When CsPd2H (Fd-3m) is calculated with DFT-LDA, the formation energy is -0.21 eV/atom. We ran r²SCAN on Li3SmHo2S6 (C2/m) and found that its formation energy is -2.11 eV/atom. When NaAlS2 (I-42d) is calculated with MS0, the formation energy is -1.41 eV/atom. We ran r2SCAN+rVV10 on CaC2-III (C2/m) and found that its formation energy is -0.14 eV/atom. When CaC2 (C11, I4/mmm) is measured, the formation enthalpy is -59.8 kJ/mol, or -0.207 eV/atom (298 K). When K3Tl(SO4)2 (P-3m1) is calculated with r²SCAN, the formation energy is -1.83 eV/atom. When La4CoIr3Ge4 (I-42m) is calculated with BEEF-vdW (remark: doubtful: it includes the strain energy of another functional's geometry), the formation energy is -0.72 eV/atom. We ran r²SCAN on Ca4Pd2N (I4/mmm) (remark: doubtful: it includes the strain energy of another functional's geometry) and found that its formation energy is -0.66 eV/atom. When AgNiSe2 (P63/mmc) is calculated with r²SCAN, the formation energy is -0.21 eV/atom. When Eu3InO (Pm-3m) is calculated with r²SCAN, the formation energy is -1.52 eV/atom. When BaSr2Ca5 (Pbam) is calculated with r²SCAN, the formation energy is 0.01 eV/atom. We ran GGA-PBEsol on WNi7 (P-6m2) and found that its formation energy is -0.04 eV/atom. We ran SevenNet-l3i5 (machine-learned potential) on ZrRhZnIn (F-43m) and found that its formation energy is -0.49 eV/atom.